Computed values

cubic perovskite CsCaCl3 by HSE => calculated bandgap energy 6.8 eV